Calculated properties

DFT (r2SCAN) predicts that RhZn (Pm-3m) has a cell volume V (Z = 1) of 26.66 Å³.
DFT (r2SCAN) predicts that Sc3AlO6 (R-3) has a cell volume V (hexagonal axes, 60 atoms) of 658.2 Å³.